DFT results

- K2NaH2F in Cm, +2.4% equibiaxial strain in (001): r2SCAN meta-GGA longest K bond length in the first coordination shell 2.879 Å, strain along the (001) plane normal -1.076 %
- thulium oxyiodide in P4/nmm, chlorine-on-oxygen substitution, growth conditions giving the lowest defect formation energy: r2SCAN+rVV10 with HSE06 band edges (remark: further charges may be stable) midgap formation energy 1.28 eV
- Zr3FeAl3Ge2 in P-62m: r2SCAN + SOC μ_orb of Zr (spins ∥ [210]) 0.000 μB
- TaAlSi in Fdd2: r2SCAN meta-GGA interband contribution to ε2 at 0.5 eV 19, interband contribution to ε2 at 0.75 eV 17, interband contribution to ε2 at 1 eV 17, interband contribution to ε2 at 1.25 eV 16, interband contribution to ε2 at 1.5 eV 16, interband contribution to ε2 at 2 eV 22
- SrRu2Al10 in Cmcm: r2SCAN meta-GGA shear modulus 72.1 GPa, modulus of elasticity 178 GPa, negative ratio of transverse to axial strain 0.23, ρ_calc 4.31 g/cm3, B 111 GPa, universal anisotropy 0.09
- C16H28O2S2Si4 in P-1: HSE06 hybrid DFT theoretical electronic band gap 4.8 eV
- YMnInSe3 in P21/m, at a temperature of 300 K: r2SCAN+rVV10 a-axis lattice thermal conductivity of a single 100 nm grain 0.33 W/m-K, lattice contribution to the thermal conductivity along b within one grain of size 100 nm 0.89 W/m-K, κL along c in a single 100 nm grain 0.39 W/m-K
- C2H3CuO2 in P21/m: r2SCAN+rVV10 hole effective mass along the a axis 1.6 m_0
- scheelite-type silver pertechnetate in I41/a, conduction electrons: HSE06 + SOC thermoelectric power (TEP) at 900 K with doping of 1e+18 per cubic centimetre -716 uV/K, thermoelectric power (TEP) at 900 K with doping of 1e+19 per cubic centimetre -518 uV/K, thermoelectric power (TEP) at 900 K with doping of 1e+20 per cubic centimetre -321 uV/K, thermoelectric power (TEP) at 900 K with doping of 1e+21 per cubic centimetre -133 uV/K
- AgHg2AlS4 in I-42m: OFR2 theoretical Eg^dir 0.608 eV
- Sr2GaGeP in P21/m: r2SCAN+rVV10 mean energy of the filled germanium 4p states measured from the valence band edge -1.76 eV, per-atom electron population of the occupied P(3p) states 4.6, mean energy of the filled phosphorus 3p states measured from the valence band edge -2.17 eV
- cobalt tantalate in P321: r2SCAN+U C11 340 GPa, C12 153 GPa, C13 168 GPa, C33 344 GPa, C44 131 GPa, C14 0.6 GPa
- Cd2Sn2AsP3 in C2, holes: HSE06 + SOC largest ratio of power factor to scattering time at 300 K 10 ×10¹⁰ W/(m K² s), largest ratio of power factor to scattering time at 600 K 35 ×10¹⁰ W/(m K² s), largest ratio of power factor to scattering time at 900 K 63 ×10¹⁰ W/(m K² s)
- C12H16CoN2O8 in Imm2: r2SCAN+rVV10 electron density-of-states effective mass 13 m_0, effective conduction band density of states (300 K) 1.2e+21 cm⁻³, CB1–CB2 separation within the CBM spin channel 0.00 eV, effective hole mass for density of states calculations 25 m_0, effective density of states at the valence band edge at 300 K 3.1e+21 cm⁻³, E(VB) − E(VB−1) in the spin channel of the valence-band maximum 0.03 eV
- Ta2Ru in I4/mmm, (001) surface, ending in half a plane of Ru over Ta: r2SCAN meta-GGA change in distance of the outermost Ru atoms from the slab midplane on relaxation -0.29 Å
- Ba7PtAu4 in Cm: r2SCAN meta-GGA Ba 5d partial density of states at the Fermi level per eV per Ba atom 0.67, Pt 5d partial density of states at the Fermi level per eV per Pt atom 0.042, Au 5d partial density of states at the Fermi level per eV per Au atom 0.022
- WCoRu2 in P4/mmm: r2SCAN meta-GGA Vzz at the Ru nucleus 2.43 ×10²¹ V/m², ηQ(Ru) 0.53, Ru quadrupolar coupling constant CQ (absolute value) 27.0 MHz, frequency of the uppermost Ru NQR line 7.72 MHz
- C4H6N2Te2Ge in Pmmn: HSE06+D3(BJ) theoretical Eg^dir 3.609 eV
- Ti6GaC5Sb in P-6m2: r2SCAN meta-GGA Wulff shape elongation 1, Wulff area fraction of the main facet family 87 %, weighted surface energy of the Wulff shape 0.54 J/m2
- TaTiV3Cu in R3m: HSE06 hybrid DFT average volume per atom 14 Å³ per atom
- nepheline (KNa3Al4Si4O16): HSE06 hybrid DFT theoretical electronic band gap 6.5 eV
- Mo2InGaO8 in Imm2: r2SCAN meta-GGA average volume per atom 11 Å³ per atom
- ScHf2Fe4Si4 in C2/m: r2SCAN meta-GGA max. atomic-sphere spin moment ms 2.46 μB, energy of the most stable non-altermagnetic spin configuration with respect to the most stable altermagnetic one -155 meV per magnetic atom
- C10H8FeN4O2 in P-1: r2SCAN+rVV10 E_f 0.0 eV atom⁻¹